Computed values

Calculations on the O vacancy in NaY(PO4)F [C2/m, No. 12] (site 4i at 0.24 0 0.99, in the growth that favours it most) with r²SCAN with HSE06 band edges yield an E_form at the VBM (q = +2) of -5.33 eV, an E_form at the VBM (q = +1) of -1.83 eV, an E_form at the VBM (q = 0) of 1.09 eV, an E_form at the VBM (q = -1) of 8.17 eV and an E_form at the VBM (q = -2) of 14.57 eV.
With SG4, we obtain for RbCaSbI6 [P312, No. 149] (+1.5% biaxial strain in the (0001) plane, other dimensions held) (remark: without LO-TO splitting) an ω_max(Γ) of 183 1/cm.
Calculations on ZnCoTi(PO4)3 [R3c, No. 161] with r²SCAN+U yield an electron DOS mass mde of 33 m₀, a conduction band effective density of states Nc at 300 K of 4.7e+21 cm^-3, an energy of the next same-spin conduction band above the lowest conduction band of 0.00 eV, an effective mass of holes of 2.8 m₀, an effective hole mass for density of states calculations of 3.1 m₀ and a NV (300 K) of 1.3e+20 cm^-3.
With r²SCAN, we obtain for SrMg2AsP [Cmme] (2 + 2 superlattice) (remark: doubtful) a mh* (harmonic average over directions) of 0.495 m₀.
With r²SCAN+rVV10, we obtain for Pm-3m ScF3(110) on Pm-3m SrTiO3(100), fit 3 an interfacial work of separation of 1.18 J m⁻², a shortest interatomic distance across the interface of 2.07 angstrom and an interfacial dipole shift of 5.07 eV.
Calculations on a substitutional Ga impurity at the Zn site (site 2 of 2) in MgBe2Zn2S5 [R3m, No. 160] (1 in 6) with HSE yield a calculated largest spacing between adjacent energy levels near the Fermi level of 2.667 eV, a calculated energy gap between occupied and unoccupied states of 0.581 eV, a net μ_spin per cell of 0.999 μB and a highest spin moment of any atom of 0.301 μB.
With r²SCAN, we obtain for Fe3Co [Cmmm, No. 65] a net magnetization of 2.4 μB/atom. When Fe3Co (phase not stated) is measured, the saturation moment per atom is 2.5 μB (approximate peak value of Fe-Co alloys near this composition).
Calculations on the F vacancy in BaAgSF [P4/nmm, No. 129] with r²SCAN with HSE06 band edges (remark: further charges may be stable) yield a charge-state transition level (+/-) referenced to the VBM of 2.47 eV and a charge-state transition level (+/-) under the CBM of 0.06 eV.
With r²SCAN, we obtain for HfSnO4 [I41/amd, No. 141] a net magnetization of 0.0 μB/atom.
Calculations on RhSi [P21/c] with r²SCAN yield an interband absorption onset energy of 0.51 eV, a solar absorptance αs (opaque) of 49 %, a T_vis of a 10 nm film of 23 %, a bandwidth of hyperbolic dispersion of 0.00 eV and a mean ε2 over 800–2500 nm (interband only, no Drude term) of 18.
With r²SCAN, we obtain for Mg3Cu2 [P-3m1, No. 164] a Re εr at 633 nm wavelength of -14 and an ε2 at 633 nm of 14.
Calculations on half-Heusler HfCoSb with r²SCAN with HSE06 band edges yield a p-type pinning level above the valence band edge of -0.25 eV and an EC − EF at the n-type dopability limit of -0.41 eV.
Calculations on V2O2F3 [P-1, No. 2] with r²SCAN+U yield an electron DOS mass mde of 6.6 m₀, a conduction band effective density of states Nc at 300 K of 4.2e+20 cm^-3, an energy of the next same-spin conduction band above the lowest conduction band of 0.00 eV, a spin splitting between the conduction band edges of 1.15 eV, an effective mass of holes of 4.0 m₀ and an effective hole mass for density of states calculations of 2.8 m₀.
Calculations on Fe2Pd6Al [Fmmm, No. 69] with r²SCAN yield a Fe 3d orbital occupancy per atom of 6.4, a mean energy of the filled iron 3d states measured from the Fermi level of -3.94 eV, a Pd 4d orbital occupancy per atom of 9.4, a mean energy of the filled palladium 4d states measured from the Fermi level of -3.16 eV, an Al 3p orbital occupancy per atom of 2.2 and a mean energy of the filled aluminum 3p states measured from the Fermi level of -4.19 eV.
With r²SCAN, we obtain for BaPt2Cu [R-3m, No. 166] an E_form of -0.6 eV atom⁻¹.
With HSE, we obtain for a substitutional Sn impurity at the C site in zinc-blende SiC a ZPL (e⁻ capture at q = +1) of 1.27 eV, a relaxation energy for electron capture in charge state +1 of 0.43 eV, a ⟨ħω⟩ (e⁻ capture, initial q = +1) of 79 meV, a lower bound on the HR factor for electron capture at charge +1 of 5.4, a classical barrier for nonradiative electron capture in the +1 charge state of 0.42 eV and an Eem (radiative e⁻ capture, initial charge +1) of 0.84 eV.